DFT results

| Compound | Space group | Method | Result |
|---|---|---|---|
| cubic Rb2KLuF6 | - | DFT-r2SCAN | unit-cell volume 788.8 Å³; number of formula units Z 4; volume per atom 19.72 Å³ |
| Ba2SiS4 | P2_1/m, #11 | DFT-PBEsol | cell volume (Z = 2) 363.8 Å³ |
| ordered Hf0.5Zr0.5Cl4 | P2, #3 | optB88-vdW | volume of the conventional unit cell 263.5 Å³; number of atoms in the cell 10 |
| scheelite-type BaWO4 | I4_1/a, #88 | mBEEF | unit cell volume 415.5 Å³; number of formula units Z 4 |
| Au2BrI | P-421m | DFT (LDA) | cell volume 218.9 Å³; number of formula units Z 2; volume per atom 27.36 Å³ |
| Sn3SiGe4 | Amm2, #38 | TM | unit cell volume 420.4 Å³; number of formula units Z 2; volume per atom 26.27 Å³ |
| luzonite-type In0.25Ga0.75P | P-43m, #215 | GFN1-xTB (tight binding) | cell volume (8 atoms) 185.1 Å³; volume per atom 23.14 Å³ |
| TiNi4P2 | P4_2/mnm, #136 | PET-OMat-S (machine-learned potential) | conventional cell volume 164.2 Å³; number of atoms in the cell 14 |
| BaSrZn4 | Immm | DFT-r2SCAN | unit cell volume 319.3 Å³; number of formula units Z 2; volume per atom 26.61 Å³ |
| KBa2AgO4 | I4/mmm, #139 | r²SCAN+rVV10 | unit-cell volume (16 atoms) 280.3 Å³ |
| Pb4As2O | I4/mmm, #139 | DFT-PBEsol | unit cell volume 354.4 Å³; number of formula units Z 2; volume per atom 25.32 Å³ |
| LaAlH6 | R-3m, #166 | DFT-HSE06 | unit-cell volume (hexagonal axes, Z = 3) 230.4 Å³ |